First-principles data

crystal	space group	method	nearest-neighbor distance averaged over S atoms [Å]	nearest-neighbor distance averaged over Se atoms [Å]
Bi4As2Se3S	Cm	DFT-r2SCAN	2.545	2.726